## AgBi4F13 (space group I-4), interstitial Bi
r2SCAN with HSE06 band edges results
remark: further charges may be stable
emission FWHM at 300 K for hole capture in charge state +2: 0.67 eV

## PbFe2O(BO3)2 (space group R32)
r2SCAN+U shifted to the HSE06 gap results
long-wavelength refractive index: 1.80
optical permittivity ε_opt: 3.26
index of refraction n for 589 nm light: 1.85
long-wavelength birefringence: 0.075
birefringence value (Δn) at λ = 589 nm: 0.093
Abbe number: 22

## BiPd₆Ba₁₂ (space group Im-3)
r2SCAN meta-GGA results
saturation magnetic polarisation Js: 0.015 T
Fermi-level spin polarization: 3 %

## Ag₂SO₃ (space group P2₁/c), conduction electrons
r2SCAN + spin-orbit coupling results
(S²σ/τ)_max at T = 300 K: 14 ×10¹⁰ W/(m K² s)
(S²σ/τ)_max at T = 600 K: 26 ×10¹⁰ W/(m K² s)
(S²σ/τ)_max at T = 900 K: 32 ×10¹⁰ W/(m K² s)

## Rh₂Y₂Si (space group C2/c)
r2SCAN meta-GGA results
imaginary dielectric function ε2 (interband only) at 0.5 eV: 52
imaginary dielectric function ε2 (interband only) at 0.75 eV: 44
imaginary dielectric function ε2 (interband only) at 1 eV: 39
imaginary dielectric function ε2 (interband only) at 1.25 eV: 29
imaginary dielectric function ε2 (interband only) at 1.5 eV: 22
imaginary dielectric function ε2 (interband only) at 2 eV: 15

## SnHgCu₂Te₂Se₂ (space group C2), Sn-site vacancy (V_Sn), optimal growth conditions for forming the defect
r2SCAN+rVV10 with HSE06 band edges results
formation energy with the Fermi level at midgap: 2.01 eV

## Mg₃Si₂, film, in (100) orientation,, thickness ≈ 8 Å
GGA-PBEsol results
N(E) within ~0.2 eV of EF: 0.291 states/eV per atom

## Ti₂Ni₃Te₃O₁₆ (space group Cm)
r2SCAN+U results
E_form: -1.60 eV atom⁻¹

## Mo₆B₃C (space group Amm2), ε_biax = -1% in the (001) plane
r2SCAN meta-GGA results
longest C–neighbour distance in the first coordination sphere: 2.389 Å

## PtNiCa (space group Imma)
r2SCAN meta-GGA results
density of states at the Fermi level: 0.88 per eV per atom

## CaSi(BO3)2 (space group R-3)
r2SCAN meta-GGA results
E_form: -2.90 eV atom⁻¹

## Ag6ZnGa8 (space group R-3)
r2SCAN meta-GGA results
C11: 94.4 GPa
C12: 74.4 GPa
C13: 58.3 GPa
C33: 90.1 GPa
C44: 20.2 GPa
C14: 2.0 GPa

## V₂NiO₆ (space group P-1)
r2SCAN+U results
√⟨u_a²⟩ of O at 298 K: 0.085 Å
rms displacement of O along the b axis at 298 K: 0.084 Å
rms displacement of O along c at 298 K: 0.083 Å

## Bi₂TeI (space group R-3m)
HSE06 + spin-orbit coupling results
conductivity-to-relaxation-time ratio (undoped, a direction, 300 K): 13 ×10¹⁸ per Ω m s
conductivity-to-relaxation-time ratio (undoped, a direction, 600 K): 18 ×10¹⁸ per Ω m s
conductivity-to-relaxation-time ratio (undoped, a direction, 900 K): 21 ×10¹⁸ per Ω m s

## BaKSb (space group P6₃/mmc)
PET-OMAD-S (machine-learned potential) results
E_form: -0.82 eV atom⁻¹

## RbGaSiO4 (space group P31c)
r2SCAN + spin-orbit coupling results
SOC-induced valence-band spin splitting: 0.00 meV
conduction-band spin splitting Δc: 0.00 meV

## PdSn4 on SiGe(001)
r2SCAN with HSE06 band edges results
remark: this method failed its lab check
ΦBn: 0.83 eV
ΦBp: 0.20 eV

## AgBa₇Sb₂O₂ (space group I4/mmm)
r2SCAN+rVV10 results
DOS(EF) (with SOC): 0.16 per eV per atom

## Fe₃Y (space group R-3m)
r2SCAN meta-GGA results
saturation magnetic polarisation Js: 1.20 T
Fermi-level spin polarization: -47 %
measured: saturation moment per atom 1.25 μB

## Al₅IrMg (space group P4/mmm)
r2SCAN meta-GGA results
remark: metallic, and in good metals electrons carry most of the heat
K/μ: 2.41
longitudinal wave speed cL: 5.67 km s⁻¹
transverse sound velocity: 2.93 km s⁻¹
mean acoustic wave velocity: 3.28 km s⁻¹
θD: 380 K
minimum lattice thermal conductivity: 0.97 W/m-K

## BiSr₂KF₈ (space group I4/mmm)
r2SCAN meta-GGA results
Sr NQCC (absolute value): 5.87 MHz
highest nuclear quadrupole resonance frequency of strontium: 0.979 MHz
EFG Vzz (Bi): -3.28 ×10²¹ V/m²
EFG asymmetry (Bi): 0.00
Bi NQCC (absolute value): 33.5 MHz
highest nuclear quadrupole resonance frequency of bismuth: 5.58 MHz

## ZnMgGe (space group Pnma)
r2SCAN meta-GGA results
EFG Vzz (Mg): -0.41 ×10²¹ V/m²
EFG asymmetry (Mg): 0.41
Mg NQCC (absolute value): 1.96 MHz
highest nuclear quadrupole resonance frequency of magnesium: 0.572 MHz
EFG Vzz (Zn): -1.33 ×10²¹ V/m²
EFG asymmetry (Zn): 0.37

## Pb₂SrBaO₆ (space group Pmn2₁), (100) facet
r2SCAN meta-GGA results
remark: may be polar
surface energy per unit area: 0.92 J/m2

## C₆H₉Cl₃N₂O₅Sn (space group P-1)
HSE06 hybrid DFT results
computed smallest direct gap: 4.08 eV
computed fundamental gap including spin–orbit effects: 4.08 eV
computed minimum direct band gap with spin-orbit coupling: 4.08 eV

## Tm2O3 (space group Ia-3)
r2SCAN shifted to the HSE06 gap results
remark: 4f levels left out
long-wavelength refractive index: 1.88
optical permittivity ε_opt: 3.53
index of refraction n for 589 nm light: 1.91
Abbe number: 48
photon energy at which the direct absorption coefficient reaches 1 μm⁻¹: 5.67 eV
computed absorption threshold measured from the band-gap energy: 0.04 eV
measured: refractive index 1.95

## SrPt2O6 (space group P-31m)
r2SCAN meta-GGA results
average phonon frequency ⟨ω⟩: 354 cm-1
Debye temperature from the mean phonon frequency: 680 K
largest phonon band gap: 141 cm-1
ZPVE: 65.9 meV/atom
specific isochoric heat capacity cv at T = 298 K: 0.297 J/g·K

## Fm-3m TbTe(100) on Im-3m V(100), fit 3
r2SCAN+rVV10 results
separation work: 1.83 J/m2
shortest interfacial contact distance: 2.66 Å
contact potential difference V_CPD: -0.846 eV

## C₆H₇N₅O₄S (space group P-1)
r2SCAN+rVV10 shifted to the HSE06 gap results
photon energy at which the direct absorption coefficient reaches 1 μm⁻¹: 4.52 eV
computed absorption threshold measured from the band-gap energy: 0.08 eV
photon energy at which the direct absorption coefficient reaches 10 μm⁻¹: 4.97 eV
absorption coefficient at 589 nm from direct transitions: 0.00 per μm
η_max of an ideal 0.5 μm thick solar cell (direct transitions only): 0.0 %

## MnLuPO (space group Pmc2₁)
r2SCAN meta-GGA results
Néel temperature TN: 218 K
T_MFA: 431 K
Weiss temperature θW: -675 K
magnon band width: 43 meV
maximum magnon propagation speed: 16 km s⁻¹
slowest spin-wave velocity vsw: 8.8 km s⁻¹

## Hf4AuCuC2 (space group P-6m2)
TM results
E_form: -0.60 eV atom⁻¹

## Fe₂BiLaO₆ (space group R3)
r2SCAN+U results
modulus of elasticity in shear: 71 GPa
elastic modulus: 183 GPa

## CTe₂ (space group Cmce), at 3 gigapascals
DFT-LDA results
N(E) within ~0.2 eV of EF: 0.245 states/eV per atom